crystal & symmetry & theory & result \\
\hline
intermetallic TiFeRhGa & F-43m & r2SCAN & C11 319 GPa; C12 116 GPa; C44 123 GPa \\
SrY5Bi6 & C2/m & r2SCAN+rVV10 & calculated E_gap with SO coupling 0.00 eV \\